Simulation summary

At the PBEsol+DMFT level, MgMnRu2 [R-3m] ((0001) biaxial strain, ε_∥ = +3%, ε_⊥ = 0) shows a long-time d-shell moment in the paramagnet (maximum over sites) of 2.962 μ_B and a maximum short-time (τ = 0) d-shell moment of 3.284 μ_B. At the PBEsol+DMFT level, Pb2Fe2OS2F2 [I4/mmm] (at p = 6 GPa) shows a long-time d-shell moment in the paramagnet (maximum over sites) of 3.751 μ_B and a maximum short-time (τ = 0) d-shell moment of 3.788 μ_B. At the PBEsol+DMFT level, a film with its surfaces parallel to the (100) planes of Pt2Pd2Sn (~9 Å thick ({100} of the parent tetragonal lattice), outermost Pd replaced by Ni) shows a long-time d-shell moment in the paramagnet (maximum over sites) of 0.840 μ_B and a maximum short-time (τ = 0) d-shell moment of 1.055 μ_B. At the PBEsol+DMFT level, VPt2Se6 [P-3m1] (on the lattice of VPt2S6) shows a long-time d-shell moment in the paramagnet (maximum over sites) of 1.076 μ_B, a maximum short-time (τ = 0) d-shell moment of 2.090 μ_B and a quasi-particle mass in units of the bare band mass of 1.766. According to PBEsol+DMFT, Fe8Hg [I4/mmm] has a long-time d-shell moment in the paramagnet (maximum over sites) of 2.175 μ_B and a maximum short-time (τ = 0) d-shell moment of 2.557 μ_B. According to PBEsol+DMFT, Hf5Ru3 [P4/mmm] has a long-time d-shell moment in the paramagnet (maximum over sites) of 0.067 μ_B, a maximum short-time (τ = 0) d-shell moment of 1.456 μ_B and a quasi-particle mass in units of the bare band mass of 1.038. At the PBEsol+DMFT level, an atomically thin sheet of NbS2H [R3m] (thickness 1 layer) shows a long-time d-shell moment in the paramagnet (maximum over sites) of 0.017 μ_B and a maximum short-time (τ = 0) d-shell moment of 1.650 μ_B. According to PBEsol+DMFT, MoZrTi2O8 [P422] (at p = 3 GPa) has a long-time d-shell moment in the paramagnet (maximum over sites) of 1.798 μ_B and a maximum short-time (τ = 0) d-shell moment of 2.152 μ_B.